Am1 Ce3 O16 V4 (P-4m2)
functional: r2SCAN+U
energy above the convex hull: 0.0 meV atom⁻¹
total DOS at the Fermi energy: 0.47 per eV per atom
Sommerfeld parameter γ from the bare DOS at EF: 26.6 mJ/(mol K²)
mass per unit volume: 5.30 g/cm^3
DOS at the Fermi level (SOC included): 0.44 per eV per atom

Pd6 Pt2 V3 (P-1)
functional: r2SCAN meta-GGA
energy above the convex hull: 72 meV atom⁻¹
cohesive energy: 4.85 eV per atom
total DOS at the Fermi energy: 0.87 per eV per atom
Sommerfeld parameter γ from the bare DOS at EF: 22.5 mJ/(mol K²)
mass per unit volume: 12.19 g/cm^3
formation energy with SOC: -0.306 eV per atom

Ca2 F1 O6 Ta2 (Fd-3m)
functional: r2SCAN meta-GGA
energy above the convex hull: 77 meV atom⁻¹
cohesive energy: 6.76 eV per atom
total DOS at the Fermi energy: 0.14 per eV per atom
Sommerfeld parameter γ from the bare DOS at EF: 3.7 mJ/(mol K²)
mass per unit volume: 6.71 g/cm^3
formation energy with SOC: -3.306 eV per atom

URuSb2 (P4/nmm)
functional: r2SCAN meta-GGA
energy above the convex hull: 0.0 meV atom⁻¹
cohesive energy: 4.73 eV per atom
total DOS at the Fermi energy: 0.68 per eV per atom
Sommerfeld parameter γ from the bare DOS at EF: 6.40 mJ/(mol K²)
mass per unit volume: 10.56 g/cm^3
formation energy with SOC: -0.517 eV per atom

MgAg5Zn4 (P4/mmm)
functional: r2SCAN meta-GGA
energy above the convex hull: 16 meV atom⁻¹
cohesive energy: 2.26 eV per atom
total DOS at the Fermi energy: 0.23 per eV per atom
Sommerfeld parameter γ from the bare DOS at EF: 5.5 mJ/(mol K²)
mass per unit volume: 8.57 g/cm^3

Co1 Se2 Te1 (P21/m)
functional: r2SCAN+rVV10
energy above the convex hull: 125 meV atom⁻¹
cohesive energy: 3.37 eV per atom
total DOS at the Fermi energy: 0.48 per eV per atom
Sommerfeld parameter γ from the bare DOS at EF: 4.56 mJ/(mol K²)
mass per unit volume: 6.29 g/cm^3
formation energy with SOC: -0.150 eV per atom

C2 Hf1 Sb2 Ti3 (P3m1)
functional: r2SCAN meta-GGA
energy above the convex hull: 29 meV atom⁻¹
cohesive energy: 5.87 eV per atom
total DOS at the Fermi energy: 0.62 per eV per atom
Sommerfeld parameter γ from the bare DOS at EF: 11.76 mJ/(mol K²)
mass per unit volume: 7.88 g/cm^3
formation energy with SOC: -0.774 eV per atom

Co1 Sb1 Sn1 (F-43m)
functional: r2SCAN meta-GGA
energy above the convex hull: 149 meV atom⁻¹
cohesive energy: 3.42 eV per atom
total DOS at the Fermi energy: 0.51 per eV per atom
Sommerfeld parameter γ from the bare DOS at EF: 3.60 mJ/(mol K²)
mass per unit volume: 8.40 g/cm^3
formation energy with SOC: 0.090 eV per atom

Nb1 Si2 Zr1 (Pmc21)
functional: r2SCAN meta-GGA
energy above the convex hull: 97 meV atom⁻¹
cohesive energy: 6.13 eV per atom
total DOS at the Fermi energy: 0.45 per eV per atom
Sommerfeld parameter γ from the bare DOS at EF: 4.24 mJ/(mol K²)
mass per unit volume: 6.07 g/cm^3

Na2 Se6 U1 Zr2 (C2/m)
functional: r2SCAN+rVV10
energy above the convex hull: 30 meV atom⁻¹
cohesive energy: 4.87 eV per atom
total DOS at the Fermi energy: 0.33 per eV per atom
Sommerfeld parameter γ from the bare DOS at EF: 8.7 mJ/(mol K²)
mass per unit volume: 5.60 g/cm^3
formation energy with SOC: -1.548 eV per atom

Sr2FeCuSn4 (Amm2)
functional: r2SCAN meta-GGA
energy above the convex hull: 96 meV atom⁻¹
cohesive energy: 3.51 eV per atom
total DOS at the Fermi energy: 0.41 per eV per atom
Sommerfeld parameter γ from the bare DOS at EF: 7.84 mJ/(mol K²)
mass per unit volume: 6.18 g/cm^3
formation energy with SOC: -0.364 eV per atom

Pt3 Rh2 (I4/mmm)
functional: r2SCAN meta-GGA
energy above the convex hull: 4 meV atom⁻¹
cohesive energy: 5.61 eV per atom
total DOS at the Fermi energy: 1.28 per eV per atom
Sommerfeld parameter γ from the bare DOS at EF: 15.10 mJ/(mol K²)
mass per unit volume: 17.84 g/cm^3
formation energy with SOC: -0.026 eV per atom

Sc3Fe (Pnma)
functional: r2SCAN meta-GGA
energy above the convex hull: 111 meV atom⁻¹
cohesive energy: 4.14 eV per atom
total DOS at the Fermi energy: 0.55 per eV per atom
Sommerfeld parameter γ from the bare DOS at EF: 5.20 mJ/(mol K²)
mass per unit volume: 3.81 g/cm^3

Co1 Rh3 Sc4 (Pmmm)
functional: r2SCAN meta-GGA
energy above the convex hull: 3 meV atom⁻¹
cohesive energy: 5.52 eV per atom
total DOS at the Fermi energy: 0.29 per eV per atom
Sommerfeld parameter γ from the bare DOS at EF: 5.36 mJ/(mol K²)
mass per unit volume: 6.95 g/cm^3

Al2 O1 Ti6 (P-3m1)
functional: r2SCAN meta-GGA
energy above the convex hull: 0.0 meV atom⁻¹
cohesive energy: 5.16 eV per atom
total DOS at the Fermi energy: 0.68 per eV per atom
Sommerfeld parameter γ from the bare DOS at EF: 14.31 mJ/(mol K²)
mass per unit volume: 4.39 g/cm^3

Pd8 Sb1 Sn2 (Immm)
functional: r2SCAN meta-GGA
energy above the convex hull: 39 meV atom⁻¹
cohesive energy: 4.26 eV per atom
total DOS at the Fermi energy: 0.39 per eV per atom
Sommerfeld parameter γ from the bare DOS at EF: 10.0 mJ/(mol K²)
mass per unit volume: 10.84 g/cm^3
formation energy with SOC: -0.443 eV per atom

Cr1 Fe5 Ta6 (Cmmm)
functional: r2SCAN meta-GGA
energy above the convex hull: 55 meV atom⁻¹
cohesive energy: 6.24 eV per atom
total DOS at the Fermi energy: 0.59 per eV per atom
Sommerfeld parameter γ from the bare DOS at EF: 16.7 mJ/(mol K²)
mass per unit volume: 13.67 g/cm^3
formation energy with SOC: -0.042 eV per atom

Au2 Ga1 Sr2 (C2/c)
functional: r2SCAN meta-GGA
energy above the convex hull: 67 meV atom⁻¹
cohesive energy: 3.35 eV per atom
total DOS at the Fermi energy: 0.64 per eV per atom
Sommerfeld parameter γ from the bare DOS at EF: 7.55 mJ/(mol K²)
mass per unit volume: 8.19 g/cm^3
formation energy with SOC: -0.704 eV per atom

Cu1 Nb5 Rh4 (P4/mmm)
functional: r2SCAN meta-GGA
energy above the convex hull: 50 meV atom⁻¹
cohesive energy: 6.11 eV per atom
total DOS at the Fermi energy: 0.85 per eV per atom
Sommerfeld parameter γ from the bare DOS at EF: 20.1 mJ/(mol K²)
mass per unit volume: 10.07 g/cm^3

Rh6 Sn1 Y12 (Im-3)
functional: r2SCAN meta-GGA
energy above the convex hull: 69 meV atom⁻¹
cohesive energy: 5.17 eV per atom
total DOS at the Fermi energy: 0.12 per eV per atom
Sommerfeld parameter γ from the bare DOS at EF: 5.5 mJ/(mol K²)
mass per unit volume: 6.17 g/cm^3
formation energy with SOC: -0.673 eV per atom

La1 Pd2 Rh3 (P6/mmm)
functional: r2SCAN meta-GGA
energy above the convex hull: 62 meV atom⁻¹
cohesive energy: 5.17 eV per atom
total DOS at the Fermi energy: 0.79 per eV per atom
Sommerfeld parameter γ from the bare DOS at EF: 11.22 mJ/(mol K²)
mass per unit volume: 10.33 g/cm^3

Mo1 Nb6 (C2/m)
functional: r2SCAN meta-GGA
energy above the convex hull: 5 meV atom⁻¹
cohesive energy: 6.36 eV per atom
total DOS at the Fermi energy: 1.18 per eV per atom
Sommerfeld parameter γ from the bare DOS at EF: 19.53 mJ/(mol K²)
mass per unit volume: 8.79 g/cm^3

In4 Pt1 Y5 (P4/mmm)
functional: r2SCAN meta-GGA
energy above the convex hull: 48 meV atom⁻¹
cohesive energy: 4.33 eV per atom
total DOS at the Fermi energy: 0.54 per eV per atom
Sommerfeld parameter γ from the bare DOS at EF: 12.7 mJ/(mol K²)
mass per unit volume: 7.17 g/cm^3
formation energy with SOC: -0.744 eV per atom

Ga1 Nb1 Pd1 (P63/mmc)
functional: r2SCAN meta-GGA
energy above the convex hull: 72 meV atom⁻¹
cohesive energy: 4.91 eV per atom
total DOS at the Fermi energy: 0.59 per eV per atom
Sommerfeld parameter γ from the bare DOS at EF: 4.20 mJ/(mol K²)
mass per unit volume: 9.51 g/cm^3

As4 Ni3 Pd1 Ti2 Zr1 (Pm)
functional: r2SCAN meta-GGA
energy above the convex hull: 49 meV atom⁻¹
cohesive energy: 4.82 eV per atom
total DOS at the Fermi energy: 0.19 per eV per atom
Sommerfeld parameter γ from the bare DOS at EF: 5.0 mJ/(mol K²)
mass per unit volume: 7.40 g/cm^3

LaHgGe (C2/m)
functional: r2SCAN meta-GGA
energy above the convex hull: 0.0 meV atom⁻¹
cohesive energy: 3.47 eV per atom
total DOS at the Fermi energy: 0.47 per eV per atom
Sommerfeld parameter γ from the bare DOS at EF: 3.33 mJ/(mol K²)
mass per unit volume: 8.79 g/cm^3
formation energy with SOC: -0.740 eV per atom

YScMgGa (F-43m)
functional: r2SCAN meta-GGA
energy above the convex hull: 88 meV atom⁻¹
cohesive energy: 3.54 eV per atom
total DOS at the Fermi energy: 0.62 per eV per atom
Sommerfeld parameter γ from the bare DOS at EF: 5.88 mJ/(mol K²)
mass per unit volume: 4.25 g/cm^3

Ag1 Cu3 S3 (R-3)
functional: r2SCAN meta-GGA
energy above the convex hull: 66 meV atom⁻¹
cohesive energy: 3.53 eV per atom
total DOS at the Fermi energy: 0.77 per eV per atom
Sommerfeld parameter γ from the bare DOS at EF: 12.67 mJ/(mol K²)
mass per unit volume: 5.49 g/cm^3

F1 Se1 Te1 (P-1)
functional: r2SCAN+rVV10
energy above the convex hull: 126 meV atom⁻¹
cohesive energy: 2.86 eV per atom
total DOS at the Fermi energy: 0.04 per eV per atom
Sommerfeld parameter γ from the bare DOS at EF: 0.27 mJ/(mol K²)
mass per unit volume: 5.62 g/cm^3
formation energy with SOC: -0.823 eV per atom

LaRhC2 (Cc)
functional: r2SCAN meta-GGA
energy above the convex hull: 0.0 meV atom⁻¹
cohesive energy: 6.60 eV per atom
total DOS at the Fermi energy: 0.07 per eV per atom
Sommerfeld parameter γ from the bare DOS at EF: 0.68 mJ/(mol K²)
mass per unit volume: 7.27 g/cm^3

Ac1 Be1 N3 Np1 (P21/m)
functional: r2SCAN meta-GGA
energy above the convex hull: 38 meV atom⁻¹
cohesive energy: 5.71 eV per atom
total DOS at the Fermi energy: 0.03 per eV per atom
Sommerfeld parameter γ from the bare DOS at EF: 0.48 mJ/(mol K²)
mass per unit volume: 9.37 g/cm^3
formation energy with SOC: -1.377 eV per atom

Ce3 Li1 Na4 Se8 (R-3m)
functional: r2SCAN+rVV10
energy above the convex hull: 23 meV atom⁻¹
cohesive energy: 4.26 eV per atom
total DOS at the Fermi energy: 0.89 per eV per atom
Sommerfeld parameter γ from the bare DOS at EF: 33.8 mJ/(mol K²)
mass per unit volume: 4.65 g/cm^3